[r2SCAN] monoclinic IrCo3 (space group P21/m): net magnetic moment = 1.52 μB per atom
[r2SCAN] 10H-carborundum (space group P3m1), (11-21) facet (remark: may be polar): surface energy = 3.30 J/m² [lab value: SiC (phase not stated): mean surface energy 2.8 J/m² (ceramic)]
[r2SCAN] tetragonal InZn2Zr3 (space group P4/mmm): lowest optical phonon at the zone centre (negative if imaginary) = 75.09 cm⁻¹
[r2SCAN] In3TaO7 (space group P-1): elastic constant (C11) = 292 GPa, elastic constant (C12) = 135 GPa, elastic constant (C13) = 120 GPa, elastic constant (C22) = 280 GPa, elastic constant (C23) = 114 GPa, elastic constant (C33) = 264 GPa